r2SCAN+D3(BJ) run on InAl₂Ga₃Se₅S (Cm) finished: volume of the conventional unit cell (Z = 2) = 597.2 Å³, volume per atom = 24.88 Å³
PET-OMat-S (machine-learned potential) run on SnF2 (P42/mnm) finished: volume of the conventional unit cell (6 atoms) = 119.0 Å³
DFT (LDA) run on Re2S3Se (P3m1) finished: volume of the conventional unit cell = 101.2 Å³, number of atoms in the cell = 6
DFT (r2SCAN) run on rock-salt ScP (Fm-3m) finished: volume of the conventional unit cell = 150.4 Å³, number of atoms in the cell = 8, volume per atom = 18.80 Å³
r2SCAN+D3(BJ) run on C9H5N (P-1) finished: volume of the conventional unit cell (30 atoms) = 324.9 Å³
rev-vdW-DF2 run on CTe2 (Pa-3) finished: volume of the conventional unit cell = 438.3 Å³, number of formula units Z = 4
DFT (r2SCAN) run on YPdGe (Imm2) finished: volume of the conventional unit cell = 700.2 Å³, number of formula units Z = 12
DFT (LDA) run on LiSr₂AgO₄ (P4/mmm) finished: volume of the conventional unit cell = 105.3 Å³, number of atoms in the cell = 8, volume per atom = 13.16 Å³
DFT-PBE run on CaIn2ZrO6 (R32) finished: volume of the conventional unit cell (hexagonal axes) = 405.0 Å³, number of formula units Z = 3
r2SCAN+rVV10 run on BeAl₂SiO₆ (C2) finished: volume of the conventional unit cell = 340.0 Å³, number of atoms in the cell = 40
AM05 run on BaMgAuSi₂ (I-4m2) finished: volume of the conventional unit cell (10 atoms) = 213.4 Å³, volume per atom = 21.34 Å³
r2SCAN+rVV10 run on Li₄Ti₄Ni₅Ge₅ (I-4) finished: volume of the conventional unit cell (36 atoms) = 474.1 Å³
DFT (r2SCAN) run on La₂Hg₂Cd₁₂Zn₃ (C2/m) finished: volume of the conventional unit cell (Z = 2) = 820.8 Å³, volume per atom = 21.60 Å³
EAM (force field) run on ZrPtNi2Pd2 (Imm2) finished: volume of the conventional unit cell (12 atoms) = 178.0 Å³
RPBE run on Sc₃In₂N₅ (C2/m) finished: volume of the conventional unit cell (20 atoms) = 249.5 Å³, volume per atom = 12.47 Å³
MACE-MPA-0 (machine-learned potential) run on Ga₆P₃Sb₂As (Pm) finished: volume of the conventional unit cell (Z = 1) = 288.3 Å³